Simulation summary

crystal; symmetry; functional; remark; result
NaSrInF6; P-31c, No. 163; r2SCAN+SOC; -; bandgap (r2SCAN, SOC included) 6.42 eV
Cu2CdSiTe2S2; Fmm2; r2SCAN; -; "hull distance 77 meV per atom; cohesive energy of the solid 3.38 eV/atom; density 5.23 g/cm^3; ΔH_f (incl. SOC) -0.375 eV/atom"
CdSb2; I4122; r2SCAN+SOC; The undoped crystal's own electrons and holes change the coefficient by 10 μV/K or more up to 10¹⁸ per cm³ at 300 K, up to 10¹⁹ at 600 K and up to 10²⁰ at 900 K, and the second set's often at heavier doping and lower temperature too. Those values, of which some even have their sign reversed, hang on the gap, and on giving electrons and holes the same relaxation time. r2SCAN usually makes a gap too narrow. HSE06 gives these bands a gap of 0.34 eV; "thermoelectric power of the undoped crystal at 300 K -76 uV/K; thermoelectric power of the undoped crystal at 600 K -70 uV/K; thermoelectric power of the undoped crystal at 900 K -80 uV/K"
SrCu2Au3; P6/mmm, No. 191; r2SCAN; -; "absorption cross section per unit volume of a small sphere in water from 400 to 700 nm 29 μm²/μm³; absorption cross section per unit volume of a small sphere in water from 700 to 1350 nm 4.3 μm²/μm³"